Calculated properties

Sr2AgAu7 in P-4m2
functional: DFT-r2SCAN
Sr 4d projected DOS at the Fermi level (states/eV per Sr atom): 0.50
Ag 4d projected DOS at the Fermi level (states/eV per Ag atom): 0.067
Au 5d projected DOS at the Fermi level (states/eV per Au atom): 0.095